Simulation summary

| formula | space group | system | functional | result |
|---|---|---|---|---|
| GaSn2Zn | P4/mmm, #123 | Sn-119 Moessbauer spectrometry | r²SCAN | δ(Sn) relative to CaSnO3 or SnO2 2.75 mm/s; quadrupole splitting ΔEQ of Sn 0.25 mm/s; tin electric field gradient (Vzz) -2.96 ×10²¹ V/m²; tin electric field gradient (EFG) asymmetry parameter 0.18 |
| LaHfSn | P4/nmm | 119Sn Mössbauer spectrum | r²SCAN | δ(Sn) relative to CaSnO3 or SnO2 1.74 mm/s; tin electric field gradient (EFG) asymmetry parameter 0.00 |
| Mg4Ir2InSn | P-6m2 | 119Sn Mössbauer spectrum | r²SCAN | δ(Sn) relative to CaSnO3 or SnO2 1.66 mm/s; quadrupole splitting ΔEQ of Sn -2.60 mm/s; tin electric field gradient (Vzz) 31.4 ×10²¹ V/m²; tin electric field gradient (EFG) asymmetry parameter 0.00 |
| AgSnTh | P63/mmc, #194 | Sn-119 Moessbauer spectrometry | r²SCAN | δ(Sn) relative to CaSnO3 or SnO2 1.71 mm/s; quadrupole splitting ΔEQ of Sn 0.31 mm/s; tin electric field gradient (Vzz) -3.71 ×10²¹ V/m²; tin electric field gradient (EFG) asymmetry parameter 0.00 |